Simulation summary

## KBe2NpBr8 (space group R-3)
r2SCAN+rVV10 shifted to the HSE06 gap results
zero-frequency electronic refractive index: 1.80
high-frequency dielectric constant ε∞: 3.23
index of refraction n for 589 nm light: 1.83
Δn (long-wavelength limit): 0.023
Δn(589 nm): 0.028
Abbe value: 37

## IrBiAs (space group P21/c)
r2SCAN shifted to the HSE06 gap + SOC results
zero-frequency electronic refractive index: 5.25
high-frequency dielectric constant ε∞: 27.5
index of refraction n for 589 nm light: 4.55
Δn (long-wavelength limit): 0.784
Δn(589 nm): 0.758
direct-transition absorption onset at α = 1 × 10⁴ cm⁻¹: 0.52 eV

## AgCd2InS4 (space group I-42m)
r2SCAN+rVV10 shifted to the HSE06 gap results
zero-frequency electronic refractive index: 2.38
high-frequency dielectric constant ε∞: 5.66
index of refraction n for 589 nm light: 2.62
Δn (long-wavelength limit): 0.019
Δn(589 nm): 0.083
direct-transition absorption onset at α = 1 × 10⁴ cm⁻¹: 1.86 eV

## SrInPuO6 (space group P-31c)
r2SCAN shifted to the HSE06 gap results
zero-frequency electronic refractive index: 2.10
high-frequency dielectric constant ε∞: 4.40
index of refraction n for 589 nm light: 2.21
Δn (long-wavelength limit): 0.130
Δn(589 nm): 0.158
Abbe value: 11

## Rb2K2BeP2 (space group R-3m)
r2SCAN+rVV10 shifted to the HSE06 gap results
zero-frequency electronic refractive index: 2.13
high-frequency dielectric constant ε∞: 4.52
index of refraction n for 589 nm light: 2.40
Δn (long-wavelength limit): 0.286
Δn(589 nm): 0.476
direct-transition absorption onset at α = 1 × 10⁴ cm⁻¹: 2.47 eV

## PbSnCl4 (space group P21/c)
r2SCAN shifted to the HSE06 gap + SOC results
zero-frequency electronic refractive index: 2.19
high-frequency dielectric constant ε∞: 4.80
index of refraction n for 589 nm light: 2.32
Δn (long-wavelength limit): 0.003
Δn(589 nm): 0.007
direct-transition absorption onset at α = 1 × 10⁴ cm⁻¹: 2.90 eV

## Rb2SmAcTe4 (space group P2/m)
r2SCAN+rVV10 shifted to the HSE06 gap results
zero-frequency electronic refractive index: 2.40
high-frequency dielectric constant ε∞: 5.76
index of refraction n for 589 nm light: 2.67
Δn (long-wavelength limit): 0.139
Δn(589 nm): 0.240
direct-transition absorption onset at α = 1 × 10⁴ cm⁻¹: 2.67 eV

## GaCrF5 (space group Immm)
r2SCAN+U shifted to the HSE06 gap results
zero-frequency electronic refractive index: 1.46
high-frequency dielectric constant ε∞: 2.13
index of refraction n for 589 nm light: 1.47
Δn (long-wavelength limit): 0.009
Δn(589 nm): 0.008
Abbe value: 75